Calculated properties

| Compound | Symmetry | System | Functional | Result |
|---|---|---|---|---|
| Al4AsP3 | #215 | - | GGA-PBEsol | hole mass (harmonic mean over directions) 0.321 m_e; shear modulus (Hill average) 44.17 GPa; Young's modulus (Hill average) 112.6 GPa; highest zone-centre vibration of the computed cell 423.1 cm⁻¹; energy of mixing from AlP and AlAs in the F-43m structure 5.261 meV/atom; Poisson's ratio (Hill average) 0.274 |
| NaN3 | R-3m | +3% uniaxial strain along [0001], other dimensions held | r²SCAN | hole mass (harmonic mean over directions) 2.220 m_e; energy relative to the unstrained cell 3.876 meV/atom; uniaxial stress, positive in tension 3.153 GPa |